crystal & space group & theory & remark & result \\
\hline
TiV$_{3}$C$_{4}$ & Pmm2, No. 25 & PBEsol & - & volume of the unit cell 92.10 Å³; number of atoms in the cell 8; volume per atom 11.51 Å³ \\
ZrTiN$_{2}$ & Pmmn, No. 59 & PBEsol & - & volume of the conventional unit cell 84.97 Å³; number of formula units Z 2; volume per atom 10.62 Å³ \\
rubidium auride & Pm-3m, No. 221 & r2SCAN+rVV10 & - & unit cell volume (Z = 1) 65.38 Å³ \\
iron & I4/mmm, No. 139 & MACE-MPA-0 (machine-learned potential) & doubtful & unit-cell volume 20.59 Å³; number of atoms in the cell 2 \\